Crystal & Symmetry & System & Functional & Remark & Result & measured \\
\hline
Zr6Mn2Au & Immm & - & r²SCAN & - & mean Bader charge (Zr) 0.91 e; mean Bader charge (Mn) -1.59 e; mean Bader charge (Au) -2.28 e & - \\
BP0.108As0.892 & F-43m & random alloy & HSE & - & theoretical band gap with spin-orbit coupling 1.78 eV; theoretical gap bowing 0.13 eV & - \\
Pr3Co3Ga & Cmcm & double counting: fixed, bands: r2scan, kelvin: 600 & r2SCAN+DMFT at 600 K with a fixed double counting & 4f levels left out & magnetic ions' share of the states at the poorer edge of the gap by DMFT, taken as 0 if there is no gap or a wide band sets it 0.00 % & - \\
NaInO2 & R-3m, rhombohedral & - & r²SCAN & - & strongest infrared line 330 cm-1; strongest infrared line's intensity 1471 km/mol; total infrared intensity 1914 km/mol; highest polar longitudinal frequency 552 cm-1 & - \\
Sc2S3 & C2/m & - & HSE & - & theoretical smallest direct gap 2.530 eV & Sc2S3 (Fddd): band gap = 2.8 eV \\
Ba4AgSb3O12 & Im-3m, cubic & temperature: 300 K & r²SCAN & - & median free path (heat carriers) 2.1 nm; median speed (heat carriers) 2.2 km/s; median lifetime (heat carriers) 1.2 ps & - \\
C10H10N2O2S & Cc, monoclinic & - & r2SCAN+rVV10 shifted to the HSE06 gap & - & onset of direct absorption at 1 per μm 4.31 eV; theoretical onset above band gap 0.00 eV; onset of direct absorption at 10 per μm 4.46 eV; direct absorption at 589 nm 0.00 per μm; efficiency of an ideal solar cell 0.5 μm thick by direct absorption 0.0 % & - \\
Ca3Ni4Sn4 & I-43m, cubic & - & r²SCAN & - & permittivity at 633 nm (ε1) -1.0; permittivity at 633 nm (ε2) 15 & - \\
monoclinic SiP2O7 & P21/c & holes & HSE06 + spin-orbit coupling & The holes are so heavy that they may hop rather than move in bands, which the calculation assumes & Seebeck coefficient at 600 K (doping 1e+18 per cm³) 768 μV/K; Seebeck coefficient at 600 K (doping 1e+19 per cm³) 569 μV/K; Seebeck coefficient at 600 K (doping 1e+20 per cm³) 370 μV/K; Seebeck coefficient at 600 K (doping 1e+21 per cm³) 164 μV/K & - \\
Sr3Al4O9 & P-1 & - & r²SCAN & - & theoretical band gap 4.53 eV & - \\
crystalline TaZrN2 electrode on a-Al2O3 & - & - & r²SCAN & a learned potential made the glass; this method failed its lab check & effective work function 4.611 eV & - \\
K3Pb2US6 & C2/m & - & r2SCAN+rVV10 & - & distance to the next valence band of its spin 0.06 eV; distance to the valence top of the other spin 0.09 eV & - \\